Computed values

We ran r2SCAN+rVV10 on orthorhombic Zr7Te6 (space group Immm) and found that its volume of the unit cell (Z = 2) is 622.2 Å³.